1. MgNiPt2 (space group I4/mmm): DFT (r2SCAN) E_f -0.50 eV/atom
2. KMgBi (space group P4/nmm): DFT (r2SCAN) E_f -0.63 eV/atom
3. tetragonal Ni4Pt (space group No. 87): DFT (r2SCAN) E_f -0.07 eV/atom
4. monoclinic PbCu2O2 (space group No. 15): BLYP E_f -0.82 eV/atom
5. tetragonal SrCaPb6 (space group No. 123): DFT (r2SCAN) E_f -0.42 eV/atom
6. ZrMoB3 (space group Cmcm): DFT (r2SCAN) E_f -0.78 eV/atom
7. Cu2NiSi (space group P4/mmm): DFT (r2SCAN) E_f -0.17 eV/atom
8. hexagonal DyCuGe (space group No. 186): hybrid DFT (HSE06) E_f -0.78 eV/atom
9. orthorhombic TaNb14W (space group No. 65): DFT (r2SCAN) E_f 0.00 eV/atom
10. orthorhombic BaSn2O3 (space group No. 29): DFT (r2SCAN) E_f -1.94 eV/atom
11. hexagonal Ti2AuN (space group No. 194): DFT (r2SCAN) E_f -1.22 eV/atom
12. trigonal Cu5C3N (space group No. 156): r2SCAN+rVV10 E_f 0.26 eV/atom
13. Zn2MnF6 (space group R3): r2SCAN+U E_f -2.65 eV/atom
14. Ag2In3Sn4 (space group C2/m): DFT (r2SCAN) E_f 0.07 eV/atom
15. monoclinic K3TlBi2S6 (space group No. 12): r2SCAN+rVV10 E_f -0.88 eV/atom
16. BaTeO2(SO4) (space group P21): DFT (r2SCAN) E_f -1.89 eV/atom